Simulation summary

crystal; symmetry; functional; result
KTl2MoCl6; R-3m; r2SCAN+U+rVV10; "average atomic basin volume of potassium from Bader analysis 21.1 Å³; average atomic basin volume of thallium from Bader analysis 32.6 Å³; average atomic basin volume of molybdenum from Bader analysis 13.7 Å³; average atomic basin volume of chlorine from Bader analysis 30.1 Å³"
NaPt2Se3 (sodium platinum selenide); #186; r²SCAN; "average atomic basin volume of sodium from Bader analysis 10.5 Å³; average atomic basin volume of platinum from Bader analysis 22.6 Å³; average atomic basin volume of selenium from Bader analysis 27.3 Å³"
AgBiMgCl6 (silver bismuth magnesium chloride); #163; r2SCAN+rVV10; "average atomic basin volume of silver from Bader analysis 19.8 Å³; average atomic basin volume of bismuth from Bader analysis 20.3 Å³; average atomic basin volume of magnesium from Bader analysis 5.5 Å³; average atomic basin volume of chlorine from Bader analysis 29.8 Å³"
Mg2TiFeRh4; P4/mmm; r²SCAN; "average atomic basin volume of magnesium from Bader analysis 4.9 Å³; average atomic basin volume of titanium from Bader analysis 9.4 Å³; average atomic basin volume of iron from Bader analysis 11.3 Å³; average atomic basin volume of rhodium from Bader analysis 20.7 Å³"
MoRh7 intermetallic; #225; r²SCAN; "average atomic basin volume of molybdenum from Bader analysis 12.7 Å³; average atomic basin volume of rhodium from Bader analysis 14.1 Å³"
Ca2RhBi2 intermetallic; #12; r2SCAN+rVV10; "average atomic basin volume of calcium from Bader analysis 15.3 Å³; average atomic basin volume of rhodium from Bader analysis 27.3 Å³; average atomic basin volume of bismuth from Bader analysis 37.5 Å³"
Y3SeS2; #71; r²SCAN; "average atomic basin volume of yttrium from Bader analysis 15.6 Å³; average atomic basin volume of selenium from Bader analysis 30.4 Å³; average atomic basin volume of sulfur from Bader analysis 27.4 Å³"
KNaV4O9·2H2O; C2/c; r2SCAN+U; "average atomic basin volume of potassium from Bader analysis 19.2 Å³; average atomic basin volume of sodium from Bader analysis 8.6 Å³; average atomic basin volume of vanadium from Bader analysis 8.2 Å³; average atomic basin volume of oxygen from Bader analysis 17.4 Å³; average atomic basin volume of hydrogen from Bader analysis 2.3 Å³"
Fe3Co intermetallic; #129; r²SCAN; "average atomic basin volume of iron from Bader analysis 11.5 Å³; average atomic basin volume of cobalt from Bader analysis 11.6 Å³"
Ac2ZnSnO6; P21/c; r²SCAN; "average atomic basin volume of zinc from Bader analysis 8.6 Å³; average atomic basin volume of actinium from Bader analysis 20.6 Å³; average atomic basin volume of tin from Bader analysis 9.5 Å³; average atomic basin volume of oxygen from Bader analysis 12.9 Å³"
Rb2Y2ZrSe6 (rubidium yttrium zirconium selenide); #12; r2SCAN+rVV10; "average atomic basin volume of rubidium from Bader analysis 28.9 Å³; average atomic basin volume of yttrium from Bader analysis 15.1 Å³; average atomic basin volume of zirconium from Bader analysis 13.6 Å³; average atomic basin volume of selenium from Bader analysis 38.1 Å³"
orthorhombic ErP5O14; -; r²SCAN; "average atomic basin volume of erbium from Bader analysis 12.4 Å³; average atomic basin volume of phosphorus from Bader analysis 2.8 Å³; average atomic basin volume of oxygen from Bader analysis 15.4 Å³"
SrRh2Cu intermetallic; #160; r²SCAN; "average atomic basin volume of strontium from Bader analysis 20.3 Å³; average atomic basin volume of rhodium from Bader analysis 23.3 Å³; average atomic basin volume of copper from Bader analysis 17.3 Å³"
C10H6Br2O; P212121; r2SCAN+rVV10; "average atomic basin volume of carbon from Bader analysis 10.3 Å³; average atomic basin volume of hydrogen from Bader analysis 5.9 Å³; average atomic basin volume of oxygen from Bader analysis 16.0 Å³; average atomic basin volume of bromine from Bader analysis 34.2 Å³"
YCdCr2O8 (yttrium cadmium chromium oxide); #119; r2SCAN+U; "average atomic basin volume of yttrium from Bader analysis 12.0 Å³; average atomic basin volume of cadmium from Bader analysis 13.5 Å³; average atomic basin volume of chromium from Bader analysis 7.2 Å³; average atomic basin volume of oxygen from Bader analysis 14.7 Å³"
Mg3Pt12Sn; P4/mmm; r²SCAN; "average atomic basin volume of magnesium from Bader analysis 4.9 Å³; average atomic basin volume of platinum from Bader analysis 18.2 Å³; average atomic basin volume of tin from Bader analysis 13.3 Å³"